LDA run on In2AlGaSe4 (P1) finished: unit cell volume = 199.6 Å³, number of formula units Z = 1
PBE run on HfZr2TiO8 (I-4) finished: unit cell volume = 269.7 Å³, number of formula units Z = 2, volume per atom = 11.24 Å³
PET-OMat-S (machine-learned potential) run on Mg2CsKP2 (P4mm) finished: conventional cell volume = 168.4 Å³, number of formula units Z = 1
LDA run on BAl3P3As (Pmm2) finished: conventional cell volume (8 atoms) = 145.9 Å³
rev-vdW-DF2 run on pyrite-type silicon diarsenide (Pa-3) finished: volume of the unit cell (Z = 4) = 225.4 Å³
WC run on PbGa2MgN4 (I-42m) finished: unit-cell volume = 212.9 Å³, number of formula units Z = 2, volume per atom = 13.31 Å³
MACE-MPA-0 (machine-learned potential) run on Ni4SiGe3 (Pm) finished: conventional cell volume = 106.3 Å³, number of formula units Z = 1
r²SCAN run on V2W (Fd-3m) finished: cell volume V = 337.4 Å³, number of formula units Z = 8